1. KCu₂Se₂ (potassium copper selenide) (No. 139): PET-OMAD-S (machine-learned potential) lowest ω_opt(Γ) (< 0 if imaginary) 85.24 cm^-1, mean linear thermal expansivity at 300 K 28.14 ppm/°C, average Grüneisen parameter at 300 K 1.622, isobaric heat capacity Cp at T = 300 K 125.55 J/(mol K), entropy at 298.15 K 203.80 J/(mol K)
2. AlInPSb (No. 156): GGA-PBEsol lowest ω_opt(Γ) (< 0 if imaginary) 44.07 cm^-1, mean linear thermal expansivity at 300 K 3.167 ppm/°C, average Grüneisen parameter at 300 K 0.373, isobaric heat capacity Cp at T = 300 K 92.32 J/(mol K), entropy at 298.15 K 135.64 J/(mol K)
3. CdZnTe₂ (cadmium zinc telluride) (No. 156): PET-OMAD-S (machine-learned potential) lowest ω_opt(Γ) (< 0 if imaginary) 33.34 cm^-1, mean linear thermal expansivity at 300 K 6.259 ppm/°C, in-plane (⊥ c) coefficient of linear thermal expansion at 300 K 17.59 ppm/°C, linear thermal expansion coefficient parallel to the c axis at 300 K -16.40 ppm/°C, average Grüneisen parameter at 300 K 0.622, isobaric heat capacity Cp at T = 300 K 97.20 J/(mol K)
4. As₂BGa (No. 115): GGA-PBEsol lowest ω_opt(Γ) (< 0 if imaginary) 107.8 cm^-1, mean linear thermal expansivity at 300 K 5.595 ppm/°C, in-plane (⊥ c) coefficient of linear thermal expansion at 300 K 5.260 ppm/°C, linear thermal expansion coefficient parallel to the c axis at 300 K 6.264 ppm/°C, average Grüneisen parameter at 300 K 0.824, isobaric heat capacity Cp at T = 300 K 84.32 J/(mol K)
5. NiRhAl2 (P4/mmm): PET-OMAD-S (machine-learned potential) lowest ω_opt(Γ) (< 0 if imaginary) 152.7 cm^-1, mean linear thermal expansivity at 300 K 11.62 ppm/°C, average Grüneisen parameter at 300 K 2.020, isobaric heat capacity Cp at T = 300 K 91.36 J/(mol K), entropy at 298.15 K 104.52 J/(mol K)
6. half-Heusler TiPtGe (F-43m), at 3 GPa: GGA-PBEsol lowest ω_opt(Γ) (< 0 if imaginary) 205.4 cm^-1, mean linear thermal expansivity at 300 K 6.353 ppm/°C, average Grüneisen parameter at 300 K 1.546, isobaric heat capacity Cp at T = 300 K 69.54 J/(mol K), entropy at 298.15 K 89.19 J/(mol K)
7. cubic perovskite F₃KMg: PET-OMAD-S (machine-learned potential) lowest ω_opt(Γ) (< 0 if imaginary) 139.4 cm^-1, mean linear thermal expansivity at 300 K 18.41 ppm/°C, average Grüneisen parameter at 300 K 1.412, isobaric heat capacity Cp at T = 300 K 110.75 J/(mol K), entropy at 298.15 K 125.95 J/(mol K) [lab value: Grüneisen parameter 1.6]
8. CdGeN₂ (No. 166): LDA lowest ω_opt(Γ) (< 0 if imaginary) 84.98 cm^-1, mean linear thermal expansivity at 300 K 10.22 ppm/°C, in-plane (⊥ c) coefficient of linear thermal expansion at 300 K 9.899 ppm/°C, linear thermal expansion coefficient parallel to the c axis at 300 K 10.87 ppm/°C, average Grüneisen parameter at 300 K 2.027, isobaric heat capacity Cp at T = 300 K 81.28 J/(mol K)
9. CaBGeH (P3m1): GGA-PBEsol lowest ω_opt(Γ) (< 0 if imaginary) 197.7 cm^-1, mean linear thermal expansivity at 300 K 10.23 ppm/°C, in-plane (⊥ c) coefficient of linear thermal expansion at 300 K 8.286 ppm/°C, linear thermal expansion coefficient parallel to the c axis at 300 K 14.13 ppm/°C, average Grüneisen parameter at 300 K 1.130, isobaric heat capacity Cp at T = 300 K 65.92 J/(mol K)
10. half-Heusler RuSbZr: PET-OMAD-S (machine-learned potential) lowest ω_opt(Γ) (< 0 if imaginary) 155.8 cm^-1, mean linear thermal expansivity at 300 K 8.122 ppm/°C, average Grüneisen parameter at 300 K 1.640, isobaric heat capacity Cp at T = 300 K 72.90 J/(mol K), entropy at 298.15 K 113.52 J/(mol K)
11. cubic Na₂S: PET-OMAD-S (machine-learned potential) lowest ω_opt(Γ) (< 0 if imaginary) 185.7 cm^-1, mean linear thermal expansivity at 300 K 32.55 ppm/°C, average Grüneisen parameter at 300 K 1.629, isobaric heat capacity Cp at T = 300 K 74.10 J/(mol K), entropy at 298.15 K 97.83 J/(mol K) [lab value: heat capacity 83 J/(mol K), standard entropy 23.4 cal/(mol K) (298 K)]
12. GeN₂Zn (No. 160): GGA-PBEsol lowest ω_opt(Γ) (< 0 if imaginary) 119.8 cm^-1, mean linear thermal expansivity at 300 K 4.796 ppm/°C, in-plane (⊥ c) coefficient of linear thermal expansion at 300 K 4.596 ppm/°C, linear thermal expansion coefficient parallel to the c axis at 300 K 5.197 ppm/°C, average Grüneisen parameter at 300 K 0.897, isobaric heat capacity Cp at T = 300 K 73.28 J/(mol K)
13. Ta₂Be intermetallic (No. 140): GGA-PBEsol lowest ω_opt(Γ) (< 0 if imaginary) 95.98 cm^-1, mean linear thermal expansivity at 300 K 6.461 ppm/°C, average Grüneisen parameter at 300 K 1.538, isobaric heat capacity Cp at T = 300 K 65.25 J/(mol K), entropy at 298.15 K 86.07 J/(mol K)
14. GaAlP₂ (gallium aluminum phosphide) (No. 115): PET-OMAD-S (machine-learned potential) lowest ω_opt(Γ) (< 0 if imaginary) 113.5 cm^-1, mean linear thermal expansivity at 300 K 3.696 ppm/°C, average Grüneisen parameter at 300 K 0.511, isobaric heat capacity Cp at T = 300 K 85.52 J/(mol K), entropy at 298.15 K 97.72 J/(mol K)
15. BeCl2 (P3121): GGA-PBEsol lowest ω_opt(Γ) (< 0 if imaginary) 51.17 cm^-1, in-plane (⊥ c) coefficient of linear thermal expansion at 300 K 30.76 ppm/°C, average Grüneisen parameter at 300 K 0.866, isobaric heat capacity Cp at T = 300 K 62.94 J/(mol K), entropy at 298.15 K 80.64 J/(mol K) [lab value: BeCl2 (phase not stated): heat capacity 62.4 J/(mol K) (298 K), standard entropy 82.68 J/(mol K) (298.15 K)]
16. 3R-CuInO₂, under an applied pressure of 1.5 GPa: GGA-PBEsol lowest ω_opt(Γ) (< 0 if imaginary) 124.7 cm^-1, mean linear thermal expansivity at 300 K 3.552 ppm/°C, in-plane (⊥ c) coefficient of linear thermal expansion at 300 K 4.388 ppm/°C, linear thermal expansion coefficient parallel to the c axis at 300 K 1.880 ppm/°C, average Grüneisen parameter at 300 K 0.578, isobaric heat capacity Cp at T = 300 K 80.36 J/(mol K)